DFT results

r2SCAN+rVV10 gives C16H20N8O8Zn (P-1) an average Zn Bader charge of 1.36 e, an average C Bader charge of 0.70 e, an average O Bader charge of -1.26 e, an average N Bader charge of -1.32 e and an average H Bader charge of 0.40 e. r2SCAN+rVV10 predicts that Cs2HgIBr3 (P2_1/m) has an average Cs Bader charge of 0.85 e, an average Hg Bader charge of 0.56 e, an average I Bader charge of -0.45 e and an average Br Bader charge of -0.60 e. r2SCAN+U+rVV10 predicts that CsTi(C2O4)2·5H2O (P21/m) has an average Cs Bader charge of 0.91 e, an average Ti Bader charge of 2.14 e, an average H Bader charge of 0.64 e, an average C Bader charge of 1.75 e and an average O Bader charge of -1.27 e. r2SCAN meta-GGA predicts that K3Al2H9 (P6_3/mmc) has an average K Bader charge of 0.83 e, an average Al Bader charge of 2.35 e and an average H Bader charge of -0.80 e. r2SCAN+rVV10 predicts that Cs2GeI2Br2 (I4/mmm) has an average Cs Bader charge of 0.85 e, an average Ge Bader charge of 0.82 e, an average I Bader charge of -0.52 e and an average Br Bader charge of -0.74 e. r2SCAN+rVV10 predicts that SrCaAsBr (R3m) has an average Sr Bader charge of 1.45 e, an average Ca Bader charge of 1.46 e, an average As Bader charge of -2.02 e and an average Br Bader charge of -0.89 e. r2SCAN+U gives FeVO3 (P21/c) an average Fe Bader charge of 1.51 e, an average V Bader charge of 2.16 e and an average O Bader charge of -1.22 e. r2SCAN+rVV10 gives SrSmCuTe3 (Cmcm) an average Sr Bader charge of 1.50 e, an average Sm Bader charge of 1.74 e, an average Cu Bader charge of 0.14 e and an average Te Bader charge of -1.13 e. r2SCAN meta-GGA predicts that ScIrPdZn (F-43m) has an average Sc Bader charge of 1.62 e, an average Ir Bader charge of -1.33 e, an average Pd Bader charge of -0.67 e and an average Zn Bader charge of 0.38 e. r2SCAN meta-GGA predicts that CuZn2Ga (Cmcm) has an average Cu Bader charge of -0.41 e, an average Zn Bader charge of 0.17 e and an average Ga Bader charge of 0.06 e. r2SCAN+rVV10 gives Cs6AgBr5 (C2/m) an average Cs Bader charge of 0.82 e, an average Ag Bader charge of -0.71 e and an average Br Bader charge of -0.84 e. r2SCAN meta-GGA gives LaAgAuIn (F-43m) an average La Bader charge of 1.53 e, an average Ag Bader charge of -0.54 e, an average Au Bader charge of -1.10 e and an average In Bader charge of 0.10 e. r2SCAN meta-GGA predicts that Ti4CN2 (Cmcm) has an average Ti Bader charge of 1.46 e, an average C Bader charge of -2.07 e and an average N Bader charge of -1.89 e. r2SCAN meta-GGA predicts that Mn2AlSi (Pmmm) has an average Mn Bader charge of -0.06 e, an average Al Bader charge of 1.03 e and an average Si Bader charge of -0.92 e. r2SCAN meta-GGA gives Ca3CuAu6Ge4 (Imm2) an average Ca Bader charge of 1.44 e, an average Cu Bader charge of 0.20 e, an average Au Bader charge of -0.68 e and an average Ge Bader charge of -0.10 e. r2SCAN meta-GGA gives Ni4ZnSi (C2/m) an average Ni Bader charge of -0.22 e, an average Zn Bader charge of 0.30 e and an average Si Bader charge of 0.59 e. r2SCAN meta-GGA gives TiRh2Cu (P4/mmm) an average Ti Bader charge of 1.53 e, an average Rh Bader charge of -0.74 e and an average Cu Bader charge of -0.06 e. r2SCAN meta-GGA gives Ti5IrZn4 (P4/mmm) an average Ti Bader charge of 1.20 e, an average Ir Bader charge of -1.83 e and an average Zn Bader charge of -1.04 e. r2SCAN meta-GGA gives La3NiRh6Pt2 (R-3m) an average La Bader charge of 1.48 e, an average Ni Bader charge of -0.26 e, an average Rh Bader charge of -0.50 e and an average Pt Bader charge of -0.59 e. r2SCAN+rVV10 predicts that TeSe2 (P1) has an average Te Bader charge of 0.23 e and an average Se Bader charge of -0.11 e. r2SCAN meta-GGA gives Mn4Se5S (C2/m) an average Mn Bader charge of 1.22 e, an average Se Bader charge of -0.75 e and an average S Bader charge of -1.12 e. r2SCAN meta-GGA gives YPS (Pnma) an average Y Bader charge of 1.92 e, an average P Bader charge of -0.63 e and an average S Bader charge of -1.30 e. r2SCAN+rVV10 gives Tl2TiI2Br4 (I4/mmm) an average Tl Bader charge of 0.72 e, an average Ti Bader charge of 1.88 e, an average I Bader charge of -0.50 e and an average Br Bader charge of -0.58 e. r2SCAN meta-GGA gives Co3Ni4Rh2 (C2/m) an average Co Bader charge of 0.27 e, an average Ni Bader charge of 0.01 e and an average Rh Bader charge of -0.41 e.